Calculated properties

Bi2FeSnO6 (space group P21/c)
functional: r²SCAN+U shifted to the HSE06 gap
index of refraction for b-polarized light (589 nm): 2.46
principal refractive index at 589 nm (axis inclined 17° to c): 2.51
principal refractive index at 589 nm (17° from a): 2.53

KTeOF3 (space group P21)
functional: DFT (r2SCAN)
mean atoms-in-molecules (AIM) basin volume for K: 20.6 Å^3
mean atoms-in-molecules (AIM) basin volume for Te: 19.7 Å^3
mean atoms-in-molecules (AIM) basin volume for O: 19.4 Å^3
mean atoms-in-molecules (AIM) basin volume for F: 16.7 Å^3

Cs2RhO3 (space group Cmcm)
functional: hybrid DFT (HSE06)
largest absolute integrated magnetization in any Rh atomic sphere: 0.44 Bohr magnetons
largest absolute integrated magnetization in any O atomic sphere: 0.20 Bohr magnetons

KBaGdMo3O12 (space group C2)
functional: DFT (r2SCAN)
Gd 4f electron count per atom (filled states): 7.1
occupied Gd 4f band centre relative to the VBM: -2.33 eV
Mo 4d electron count per atom (filled states): 3.4
occupied Mo 4d band centre relative to the VBM: -3.62 eV
O 2p electron count per atom (filled states): 4.8
occupied O 2p band centre relative to the VBM: -1.91 eV

BiScRuO6 (space group P-31c)
functional: DFT (r2SCAN)
T_Curie: 190 K
T_ord (mean field): 221 K
Curie–Weiss temperature: 221 K
magnon bandwidth: 76 meV

Ru2RhAl3 (space group P4/mmm), Mn substituting for Rh (Mn_{Rh}), 1-in-4 replacement
functional: DFT (r2SCAN)
ΔE_sub: 1.4 eV

MgCdSeS (space group Pmm2), -2.25% biaxial strain in the (001) plane
functional: rVV10
calculated E_g: 0.5 eV

Sn2GeC (space group P-6m2)
functional: PET-OMAD-S (machine-learned potential)
frequency of the lowest Γ-point optical mode (negative values denote imaginary frequencies): 18.21 cm⁻¹